Calculated properties

With LAK, we obtain for Ruddlesden-Popper Sr2SnO4 [I4/mmm] a harmonic average of the effective mass of holes over crystal directions of 1.413 m0.
Calculations on orthorhombic SrNi2Sn2 [Fddd, no. 70] with r2SCAN yield a real part of the dielectric constant at a wavelength of 633 nm of -3.3 and an ε″(633 nm) of 9.5.
Calculations on tetragonal CuAl [P4/mmm, no. 123] with r2SCAN yield a C11 of 142 GPa, a C12 of 143 GPa, a C13 of 126 GPa, a C33 of 121 GPa, a C44 of 43.6 GPa and a C66 of 105 GPa.
Calculations on hole carriers in monoclinic ZnScF5 [C2/c, no. 15] with HSE06 + spin-orbit coupling yield a Seebeck coefficient S at room temperature and doping concentration 1e+18 cm⁻³ of 642 μV K⁻¹, a Seebeck coefficient S at room temperature and doping concentration 1e+19 cm⁻³ of 445 μV K⁻¹, a Seebeck coefficient S at room temperature and doping concentration 1e+20 cm⁻³ of 254 μV K⁻¹ and a Seebeck coefficient S at room temperature and doping concentration 1e+21 cm⁻³ of 106 μV K⁻¹.
Calculations on perovskite NaSbO3 [Pnma] (at 300 K) with r2SCAN yield a force from third-order IFCs as % of that from second-order IFCs at classical thermal displacements of 15, a percent of heat-carrying phonon scattering due to four-phonon processes of 12 and a coherence contribution to lattice thermal conductivity in percent of 7.
With PBEsol, we obtain for rhombohedral V3Mn4Ge [R-3m, no. 166] a net magnetic moment μ of 0.1 Bohr magnetons per atom.
Measurements on In2Te (phase not stated) find a formation enthalpy of -19 kcal/mol (298 K). Calculations on In2Te [P-3m1] with r²SCAN+rVV10 yield an E_f of -0.3 eV per atom.
Calculations on orthorhombic CaZnSiO4 [Pnma, no. 62] with HSE06 yield a calculated E_g^dir of 5.14 eV.
Calculations on the (110) face of cubic Cr3Co [Pm-3n, no. 223] (top layer a half-occupied layer of Cr, then Cr and Co) with r2SCAN yield a surface energy γ̄ (mean of top and bottom surfaces) of 2.67 J/m² and a mean tensile surface stress τ (in-plane average) of -0.4 N/m.
With HSE06+D3, we obtain for trigonal Mg2Al2S3Te2 [P-3m1, no. 164] (-2.4% biaxial strain in the (0001) plane, other dimensions held) a lowest ω_opt(Γ) (< 0 if imaginary) of 31.07 cm⁻¹.
Calculations on apatite-type Sr5(PO4)3Br with r2SCAN yield an in-plane (ab) electron effective mass of 0.49 m0 and an electron mass parallel to the c-axis of 0.41 m0.
With r2SCAN, we obtain for tetragonal Zr3TaPd12 [P4/mmm, no. 123] a size of the spin moment per tantalum atom with spin-orbit interaction included of 0.14 Bohr magnetons and a total spin magnetization with SOC of 0.29 μB per formula unit.
Calculations on Li on Zn's site in inverse spinel Zn2SnO4 [Imma] (site 4c at 0.25 0.25 0.25) with r²SCAN with HSE06 band edges (remark: further charges may be stable) yield a number of unpaired electrons in the 0 charge state of 1 and a number of unpaired electrons in the -1 charge state of 0.00.
Calculations on the (001) surface of MgCdS2 [P-4m2] (ending in half a plane of Cd over S and Cd, from the bulk band edges) with r2SCAN yield a CBM depth below vacuum of 3.5 eV.
Calculations on the Sn_Ga-Ge_Ga associate in β-gallium sesquioxide with PBE0 yield a pair binding energy for Ge_Ga⁺ + Sn_Ga⁺ → (Ge_Ga-Sn_Ga)²⁺ (positive if bound) of -0.37 eV.
Calculations on neutral Vac_Ag in monoclinic AgVP2S6 [P2/c, no. 13] (Ag-rich) with r²SCAN+rVV10 yield a defect formation energy without geometry optimisation of 1.24 eV.
With r²SCAN+rVV10, we obtain for tetragonal ordered Cs1.5K0.5Te [P-4m2, no. 115] an electron density-of-states effective mass of 0.33 m0, an effective density of states at the conduction band edge at room temperature of 4.8e+18 cm^-3, an energy difference between the first and second conduction bands of 0.56 eV, a hole eff. mass of 2.7 m0, a m_h* (DOS) of 2.6 m0 and a valence band effective density of states N_v at room temperature of 1e+20 cm^-3.
With PET-OMAD-S (machine-learned potential), we obtain for triclinic Ag2GaBSe3S [P1, no. 1] a mean atomic volume of 20 Å3/atom.
With r2SCAN, we obtain for orthorhombic Gd3In5 [Cmcm, no. 63] a Bader partial charge averaged over Gd sites of 1.35 e and a Bader partial charge averaged over In sites of -0.81 e.
Calculations on As_S in orthorhombic Al5As3S3 [Pmm2, no. 25] (site 2h at 0.5 0.34 0.27, in the growth that favours it most) with r²SCAN with HSE06 band edges yield a charge-state 0 formation energy (E_F at the VB maximum) of 1.08 eV and a charge-state -1 formation energy (E_F at the VB maximum) of 1.94 eV.
Calculations on half-Heusler MgPtSb with r2SCAN yield a Mg phonon band center of 234 cm⁻¹, a Pt phonon band center of 91 cm⁻¹ and a Sb phonon band center of 131 cm⁻¹.
With PET-MAD-S 1.6 (machine-learned potential), we obtain for tetragonal Y4HfRu [P4/mmm, no. 123] a lowest ω_opt(Γ) (< 0 if imaginary) of 38.96 cm⁻¹.
Calculations on FrHS2O7 [P-1] with HSE06 yield a calculated E_gap of 7.2 eV.
Calculations on NiCu3 [I4/mmm] with r2SCAN yield a shear modulus μ of 66.7 GPa, an elastic modulus of 178 GPa, a Poisson's ratio of 0.34, a volumetric mass density of 9.31 g/cm^3, a bulk modulus of 180 GPa and an elastic anisotropy index Aᵁ of 1.9.
Calculations on rhombohedral TlHoSe2 [R-3m, no. 166] with r²SCAN+rVV10 yield an electron density-of-states effective mass of 2.5 m0, an effective density of states at the conduction band edge at room temperature of 1e+20 cm^-3, an energy difference between the first and second conduction bands of 0.00 eV, a hole eff. mass of 0.28 m0, a m_h* (DOS) of 0.31 m0 and a valence band effective density of states N_v at room temperature of 4.3e+18 cm^-3.
Calculations on Zr2Al3C4 [P63/mmc] with r2SCAN yield a mean atomic volume of 12 Å3/atom.
Calculations on orthorhombic MgSn2O5 [Cmcm, no. 63] with r2SCAN yield an average on-site harmonic force constant for magnesium of 162 N/m, an average on-site harmonic force constant for tin of 431 N/m and an average on-site harmonic force constant for oxygen of 229 N/m.
With r²SCAN+rVV10, we obtain for rhombohedral TlIrO3 [R-3, no. 148] a C11 of 175 GPa, a C12 of 108 GPa, a C13 of 32.2 GPa, a C33 of 38.1 GPa, a C44 of 18.7 GPa and a C14 of 5.6 GPa.
Calculations on tetragonal Ga8Bi3Sb5 [P-4, no. 81] (gap: HSE06) with Meep, on r²SCAN+rVV10 yield a two-pitch best-focus delta of the mask of 15.5 nm and a photomask dense-line image contrast of 92.1 %.
Calculations on the monoclinic Te2O5(100)/rhombohedral Al2O3(01-12) interface, fit 4 with r²SCAN+rVV10 yield a work of interfacial separation of 1.60 J/m², a d_min (film–substrate) of 1.78 angstrom and a potential step due to the interface dipole of 1.77 eV.
With r2SCAN, we obtain for BaAu5Ga3 [Cmcm] a bare intraband plasma frequency ħω_p of 3.86 eV, a minimum Drude plasma frequency over polarization directions of 3.31 eV, a lowest plasmon energy of 10.88 eV, a plasmonic quality factor −ε_1/ε_2 at 633 nm of 0.65, a solar energy absorption of an opaque layer of 34 % and a visible light transmittance of a 10 nm film of 28 %.
Calculations on cubic CsRbTe [F-43m, no. 216] with PET-MAD-S 1.6 (machine-learned potential) yield a lowest ω_opt(Γ) (< 0 if imaginary) of 63.72 cm⁻¹.